Simulation summary

Within r2SCAN+rVV10 with HSE06 band edges, a hexagonal Hf (10-11)/cubic Cu3NbSe4 (110) Schottky contact (remark: this method failed a lab check: a barrier's change between two metals on one substrate) is found to have a Schottky barrier to the conduction band of 0.82 eV and a Schottky barrier to the valence band of 1.32 eV.

amorphous Zr0.6La0.4O1.8 on GaN was studied in r2SCAN with hybrid band edges (remark: a learned potential made the glass; this method failed a lab check: barrier for electrons), where its conduction-band offset ΔEc (barrier for electrons) equals 1.514 eV.

NiSi0.5Ge0.5(010)//Si0.5Ge0.5(001) interface, C on Ge/Si site (1.62×10¹⁴ atoms/cm²) was studied in r²SCAN (remark: another sort of site lies lower; an idealized interface; this method failed its lab check), where its barrier height for electrons (ΦB,n) equals 0.52 eV and its φB,p equals 0.08 eV.

a CsCl-type PrHg (100)/tetragonal GeO2 (100) Schottky contact was studied in r2SCAN+rVV10 with HSE06 band edges (remark: this method failed a lab check: a barrier's change between two metals on one substrate; 4f levels left out), where its Schottky barrier to the conduction band equals -0.10 eV and its Schottky barrier to the valence band equals 3.85 eV.

a cubic SrPd2 (111)/α-GaGeTe (0001) Schottky contact was studied in r2SCAN+rVV10 with HSE06 band edges (remark: this method failed a lab check: a barrier's change between two metals on one substrate), where its Schottky barrier to the conduction band equals 0.19 eV and its Schottky barrier to the valence band equals 0.61 eV.

Within r2SCAN with HSE06 band edges, Ti3AlC2 on 4H-SiC(0001) (remark: this method failed its lab check) is found to have a Schottky barrier to the conduction band of 1.15 eV and a Schottky barrier to the valence band of 1.98 eV.

Within r2SCAN with HSE06 band edges, La3S4/Cd2SeTe (001) (remark: this method failed its lab check) is found to have a Schottky barrier to the conduction band of -0.32 eV and a Schottky barrier to the valence band of 1.41 eV.

Within r2SCAN with hybrid band edges, SnO2/monolayer WS2 (remark: a learned potential made the glass; this method failed its lab check) is found to have a conduction-band offset ΔEc (barrier for electrons) of -2.174 eV and a valence-band offset ΔEv (barrier for holes) of 2.972 eV.

a fluorite-type NiSi2 (111)/rhombohedral InGaZnO4 (11-20) Schottky contact was studied in r2SCAN+rVV10 with HSE06 band edges (remark: this method failed a lab check: a barrier's change between two metals on one substrate), where its Schottky barrier to the conduction band equals -0.13 eV and its Schottky barrier to the valence band equals 3.12 eV.

Within r2SCAN+rVV10 with HSE06 band edges, the monolayer WS2/Td-MoTe2 interface (remark: this method failed a lab check: a barrier's change between two contacts, against spectra) is found to have a Schottky barrier to the conduction band of 0.961 eV and a Schottky barrier to the valence band of 1.105 eV.

the bixbyite-structured Sc2O3 (110)–RuAl (110) interface was studied in r2SCAN+rVV10 with HSE06 band edges, where its Schottky barrier to the conduction band equals 2.30 eV.

a body-centered tetragonal In (110)/rhombohedral MgTiO3 (01-12) Schottky contact, lattice match 3 was studied in r2SCAN+rVV10 with HSE06 band edges (remark: this method failed a lab check: a barrier's change between two metals on one substrate), where its Schottky barrier to the conduction band equals 1.16 eV and its Schottky barrier to the valence band equals 4.11 eV.

Ni(111) on BiOCl(001) (matlockite structure) was studied in r2SCAN+rVV10 with HSE06 band edges, where its Schottky barrier to the conduction band equals -0.0720 eV.

P-31m Ta2N(10-10) on 4H SiC(11-20) was studied in r2SCAN+rVV10 with HSE06 band edges (remark: this method failed a lab check: a barrier's change between two metals on one substrate), where its Schottky barrier to the conduction band equals 1.57 eV and its Schottky barrier to the valence band equals 1.57 eV.

Pm-3m TiIr3(100) on Imma Zn2SnO4(001) [spinel (100)] was studied in r2SCAN+rVV10 with HSE06 band edges (remark: this method failed a lab check: a barrier's change between two metals on one substrate), where its Schottky barrier to the conduction band equals 0.0221 eV and its Schottky barrier to the valence band equals 2.79 eV.

Within r2SCAN+rVV10 with HSE06 band edges, a tetragonal TaMoN (001)/cubic GaP (110) Schottky contact (remark: this method failed a lab check: a barrier's change between two metals on one substrate) is found to have a Schottky barrier to the conduction band of 1.53 eV and a Schottky barrier to the valence band of 0.681 eV.

Within r2SCAN with HSE06 band edges, YB12 on GaP(001) (remark: this method failed its lab check) is found to have a Schottky barrier to the conduction band of 1.04 eV and a Schottky barrier to the valence band of 1.19 eV.

Within r2SCAN with HSE06 band edges, La5Si3/Ge (111) is found to have a Schottky barrier to the conduction band of 0.468 eV and a Schottky barrier to the valence band of 0.184 eV.

a tetragonal Mo5Si3 (110)/tetragonal CuInSe2 (110) Schottky contact was studied in r2SCAN+rVV10 with HSE06 band edges (remark: this method failed a lab check: a barrier's change between two metals on one substrate), where its Schottky barrier to the conduction band equals -0.301 eV and its Schottky barrier to the valence band equals 1.04 eV.

R-3m Sb(0001) on Fm-3m K2S(111) was studied in r2SCAN+rVV10 with HSE06 band edges (remark: this method failed a lab check: a barrier's change between two metals on one substrate), where its Schottky barrier to the conduction band equals 2.79 eV and its Schottky barrier to the valence band equals 0.57 eV.

Within r2SCAN+rVV10 with HSE06 band edges, an orthorhombic TiGe2 (111)/β-NaN3 (11-20) Schottky contact, lattice match 2 (remark: this method failed a lab check: a barrier's change between two metals on one substrate) is found to have a Schottky barrier to the conduction band of 3.24 eV and a Schottky barrier to the valence band of 2.00 eV.

a L12 NbIr3 (111)/trigonal CaMg2Bi2 (0001) Schottky contact was studied in r2SCAN+rVV10 with HSE06 band edges (remark: this method failed a lab check: a barrier's change between two metals on one substrate), where its Schottky barrier to the conduction band equals 0.21 eV.

the scheelite-structured CaWO4 (001)–Ru (0001) interface was studied in r2SCAN+rVV10 with HSE06 band edges, where its Schottky barrier to the conduction band equals 1.41 eV.

Within r2SCAN with HSE06 band edges, TaGe2 on ZnTe(001) (remark: this method failed a lab check: a barrier's change between two contacts on one III–V crystal; this method failed a lab check: a barrier's change between two nitrides or other such compounds on Si or Ge) is found to have a Schottky barrier to the conduction band of 1.07 eV and a Schottky barrier to the valence band of 0.89 eV.

Within r2SCAN+rVV10 with HSE06 band edges, P63/mmc Ru(10-10) on P2/c GdTaO4(001) (remark: this method failed a lab check: a barrier's change between two metals on one substrate; 4f levels left out) is found to have a Schottky barrier to the conduction band of 2.00 eV and a Schottky barrier to the valence band of 3.60 eV.

Within r2SCAN with HSE06 band edges, TaN/GaAs (100) (remark: this method failed a lab check: a barrier's change between two contacts on one III–V crystal; this method failed a lab check: a barrier's change between two nitrides or other such compounds on Si or Ge) is found to have a Schottky barrier to the conduction band of 0.795 eV and a Schottky barrier to the valence band of 0.430 eV.

Within r2SCAN with HSE06 band edges, Sc5Si3/Si (100), with interfacial Ga (remark: this method failed its lab check) is found to have a Schottky barrier to the conduction band of 0.24 eV and a Schottky barrier to the valence band of 0.88 eV.

Cr3Si/Si (110), with interfacial C was studied in r2SCAN with HSE06 band edges (remark: this method failed its lab check), where its Schottky barrier to the conduction band equals 0.55 eV and its Schottky barrier to the valence band equals 0.57 eV.

Within r2SCAN+rVV10 with HSE06 band edges, a bcc Ta (110)/rhombohedral KNdS2 (10-14) Schottky contact (remark: this method failed a lab check: a barrier's change between two metals on one substrate; 4f levels left out) is found to have a Schottky barrier to the conduction band of 0.408 eV and a Schottky barrier to the valence band of 2.66 eV.

PtCoO2 on Ga2AsP(001) was studied in r2SCAN with HSE06 band edges (remark: this method failed its lab check), where its Schottky barrier to the conduction band equals 0.91 eV and its Schottky barrier to the valence band equals 0.90 eV.

the zabuyelite-structured Li2CO3 (001)–Au (001) interface was studied in r2SCAN+rVV10 with HSE06 band edges, where its Schottky barrier to the conduction band equals 4.25 eV.

Within r2SCAN+rVV10 with HSE06 band edges, a cubic ZrRu (110)/cubic RuSi (110) Schottky contact (remark: this method failed a lab check: a barrier's change between two metals on one substrate) is found to have a Schottky barrier to the conduction band of 0.43 eV and a Schottky barrier to the valence band of 0.27 eV.